First-principles data

Task: estimate the r²SCAN result for Ta2VSe4 in C2/m, #12.
Answer: electronic density of states N(EF) with SO coupling 0.38 per eV per atom